DFT results

Formula & Symmetry & Theory & Result \\
\hline
Ca$_2$Ga$_2$O$_5$ (calcium gallium oxide) & Ima2, No. 46 & r2SCAN+rVV10 & electron DOS mass 0.34 m_e; density of states effective mass of holes m$_{dh}$ 3.32 m_e; minimum CB to CB+1 separation ΔE$_{min}$ around the CBM 2.44 eV; electron effective mass in the lightest direction 0.32 m_e; largest principal value of the conduction-band effective mass tensor 0.36 m_e; energy separation between the CBM and the opposite-spin conduction band edge 0.00 eV \\
K2ZnGeO4 & Pca21 & a calculation of effective masses (r2SCAN on HSE06's structure, without spin-orbit coupling) & electron DOS mass 0.41 m_e; density of states effective mass of holes m$_{dh}$ 15.77 m_e; average effective mass of holes 40.10 m_e; minimum CB to CB+1 separation ΔE$_{min}$ around the CBM 0.63 eV; electron effective mass in the lightest direction 0.41 m_e; largest principal value of the conduction-band effective mass tensor 0.41 m_e \\
MgCdSe2 & P-4m2 & r2SCAN+rVV10, without spin-orbit coupling, at 300 K & electron DOS mass 0.17 m_e; density of states effective mass of holes m$_{dh}$ 2.03 m_e \\